DFT results

According to r2SCAN, La3CrWO6S3 [P63/m] has an average volume per atom of 15.3 Å³/atom.
At the r²SCAN+rVV10 level, Tl2Sn2Se3 [C2/m] shows an average volume per atom of 29.0 Å³/atom.
According to r²SCAN+rVV10, ThCr2Si2-type SrCo2Si2 [I4/mmm] (-1% (001) biaxial strain) has an average volume per atom of 16.2 Å³/atom.
At the r2SCAN level, SrCuSbF [P4/nmm] shows an average volume per atom of 20.7 Å³/atom.
At the r²SCAN+rVV10 level, Cd3Te2Cl2 [Amm2] shows an average volume per atom of 32.4 Å³/atom.
According to r2SCAN, Mo6Co5Si2 [C2/m] has an average volume per atom of 12.6 Å³/atom.
According to r2SCAN, MnNi2PdPt [P21/m] has an average volume per atom of 13.2 Å³/atom.
According to PET-OMat-S (machine-learned potential), PbGe4SiN8 [I-4] has an average volume per atom of 12.3 Å³/atom.
According to r2SCAN, La3Y5Pd4 [P4/mmm] has an average volume per atom of 26.1 Å³/atom.
According to r2SCAN, Tl6Ge2O7 [P-3] has an average volume per atom of 23.3 Å³/atom.
According to r2SCAN, La4RhGa3 [Pmm2] has an average volume per atom of 26.7 Å³/atom.
At the r2SCAN level, Ba2Lu2O5 [P4/mmm] shows an average volume per atom of 17.2 Å³/atom.